Calculated properties

We ran HSE06 hybrid DFT on GaSiSb [P-3m1] and found that its unit-cell volume (6 atoms) is 154.6 Å³ and its volume per atom is 25.77 Å³. When PtGe4 [P3_121, trigonal] is calculated with HSE06 hybrid DFT, the unit-cell volume (15 atoms) is 267.7 Å³ and the volume per atom is 17.85 Å³. When BaAl2C2 [P-3m1, trigonal] is calculated with PET-OMAD-S (machine-learned potential), the cell volume is 75.62 Å³ and the number of atoms in the cell is 5. We ran GGA-PBEsol on Co3NiSi8 [R-3m] and found that its unit-cell volume (hexagonal axes, Z = 3) is 452.6 Å³. When SrZn5 [P6/mmm, hexagonal] is calculated with PET-OMAD-S (machine-learned potential), the cell volume V (Z = 1) is 106.6 Å³ and the volume per atom is 17.77 Å³. When TaIrSi2 [Pmc21] is calculated with GGA-PBEsol, the conventional cell volume is 115.0 Å³ and the number of formula units Z is 2. When SrCa3Mn4O12 [Pmc21] is calculated with r2SCAN+U, the unit cell volume is 419.6 Å³ and the number of atoms in the cell is 40. When Sc5Zn2Sn [I4/mcm] is calculated with r2SCAN meta-GGA, the cell volume (32 atoms) is 682.6 Å³. When K2AuNbO4 [P-6m2, hexagonal] is calculated with MACE-MPA-0 (machine-learned potential), the volume of the conventional unit cell is 141.9 Å³ and the number of formula units Z is 1. We ran r2SCAN meta-GGA on ScHf3Zr2 [P-62m, hexagonal] and found that its volume of the unit cell is 137.6 Å³ and its number of atoms in the cell is 6. When Pb3GeSn2 [Imm2, orthorhombic] is calculated with SevenNet-0 (machine-learned potential) (remark: doubtful: it relaxed to a cell whose proportions differ from the given one's by over 8%), the volume of the unit cell is 455.5 Å³ and the number of formula units Z is 2. When Al2PSb [R3m] is calculated with GGA-PBEsol, the cell volume (hexagonal axes, 12 atoms) is 295.5 Å³. When HfZnGe2 [P4/nmm, tetragonal] is calculated with r2SCAN meta-GGA, the unit-cell volume is 135.2 Å³ and the number of formula units Z is 2. When Zn4S3O [P-43m, cubic] is calculated with GGA-PBE, the cell volume V is 143.5 Å³ and the number of atoms in the cell is 8. We ran PET-OMat-S (machine-learned potential) on MoAl3 [P4/mmm, tetragonal] and found that its volume of the conventional unit cell (4 atoms) is 63.89 Å³. We ran DFT-LDA on Al2CS [I-42d, tetragonal] and found that its unit-cell volume (Z = 4) is 236.7 Å³ and its volume per atom is 14.79 Å³.